| compound | space group | method | result |
|---|---|---|---|
| TaInO2 | P-6m2, no. 187 | r²SCAN+rVV10 | cell volume (4 atoms) 54.14 Å³; volume per atom 13.54 Å³ |
| Y4Sb2S3 | P-43m | PBE | cell volume (Z = 1) 306.9 Å³ |
| SnSiO4 | P2/c | BEEF-vdW | cell volume 120.0 Å³; number of atoms in the cell 12 |
| CuTaAl6 | P4/mmm | MS-PBEl | cell volume (8 atoms) 123.8 Å³; volume per atom 15.47 Å³ |
| PtAg | P4/mmm | PBEsol | cell volume (Z = 3) 94.30 Å³ |
| Ta2CSi | Pmc21, no. 26 | PBEsol | cell volume 109.3 Å³; number of atoms in the cell 8 |
| CaZr4Se8 | R-3m, no. 166 | r²SCAN+rVV10 | cell volume (hexagonal axes) 1009 Å³; number of formula units Z 3; volume per atom 25.87 Å³ |
| Sn4C2AsSe | P-6m2, no. 187 | GAM | cell volume (8 atoms) 161.5 Å³ |
| Nb3Mo4 | R3m, no. 160 | MS2 | cell volume (hexagonal axes) 347.0 Å³; number of atoms in the cell 21 |
| NiAl2 | Immm, no. 71 | PBE | cell volume (Z = 2) 81.09 Å³; volume per atom 13.52 Å³ |
| In2Ga2As3P | Pm, no. 6 | PET-OMat-S (machine-learned potential) | cell volume 206.5 Å³; number of atoms in the cell 8 |
| Ta5VSi4 | P4/m, no. 83 | PET-OMat-S (machine-learned potential) | cell volume (Z = 1) 154.6 Å³ |
| CuGa2AsTe2 | I-4m2, no. 119 | HSE06 | cell volume (12 atoms) 311.7 Å³ |
| WC-type zirconium monosulfide | - | r²SCAN | cell volume 35.78 Å³; number of atoms in the cell 2; volume per atom 17.89 Å³ |
| CSi7 | Cm | PBEsol | cell volume 274.8 Å³; number of atoms in the cell 16 |
| V3Zn3B | Fd-3m, no. 227 | PBE | cell volume 1456 Å³; number of formula units Z 16; volume per atom 13.00 Å³ |
| Be2SiO4 | R-3 | HSE06+D3 | cell volume (hexagonal axes) 1087 Å³; number of formula units Z 18 |
| Cs2Te | Fm-3m | r²SCAN+rVV10 | cell volume 695.8 Å³; number of formula units Z 4; volume per atom 57.98 Å³ |
| CaCdGe | P4/nmm, no. 129 | HISS+SOC | cell volume 143.4 Å³; number of formula units Z 2 |
| CaScRh2 | Fm-3m, no. 225 | PBE | cell volume 290.6 Å³; number of atoms in the cell 16 |
| MnAlAsSe | Pmm2 | r²SCAN | cell volume 476.2 Å³; number of formula units Z 5 |
| ZnB2GeO6 | R-3, no. 148 | HSE06 | cell volume (hexagonal axes, 30 atoms) 263.1 Å³; volume per atom 8.771 Å³ |
| Co2Ge | Pnma | PBEsol | cell volume 133.0 Å³; number of formula units Z 4; volume per atom 11.08 Å³ |
| Mo6IrRh | Pm-3, no. 200 | PBEsol | cell volume 120.1 Å³; number of atoms in the cell 8; volume per atom 15.01 Å³ |